{"compound": "La2Ni2Al3", "space_group": "C2/m", "method": "r2SCAN", "volume [Å³ per atom]": 19.8}
{"compound": "ZrHfSi", "space_group": "No. 189", "method": "r2SCAN", "volume [Å³ per atom]": 19.3}
{"compound": "In3BN4", "space_group": "No. 215", "system": "at 3 GPa", "method": "PET-OMat-S (machine-learned potential)", "volume [Å³ per atom]": 12.6}
{"compound": "cubic sodium tetraselenophosphate", "space_group": "No. 217", "method": "r2SCAN+rVV10", "volume [Å³ per atom]": 23.8}
{"compound": "InZn8Mg3", "space_group": "No. 156", "method": "r2SCAN", "volume [Å³ per atom]": 16.4}
{"compound": "magnesium scandium selenide spinel", "method": "r2SCAN", "volume [Å³ per atom]": 24.9}
{"compound": "GaCoBa2", "space_group": "No. 160", "system": "+1% strain applied along the [11-20] axis", "method": "LDA", "volume [Å³ per atom]": 31.7}
{"compound": "CaInGe", "space_group": "P63/mmc", "method": "HISS", "volume [Å³ per atom]": 24.2}
{"compound": "ordered Hf0.75Ti0.25RhAs", "space_group": "No. 215", "method": "PBEsol", "volume [Å³ per atom]": 17.7}
{"compound": "Al3BAs3Sb", "space_group": "No. 38", "system": "-1% strain applied along the [001] axis", "method": "PET-OMat-S (machine-learned potential)", "volume [Å³ per atom]": 22.3}
{"compound": "PbGeP2", "space_group": "I-42d", "method": "optB88-vdW", "volume [Å³ per atom]": 25.1}
{"compound": "ScPt5Ge", "space_group": "P4/mmm", "method": "PET-OMat-S (machine-learned potential)", "volume [Å³ per atom]": 16.5}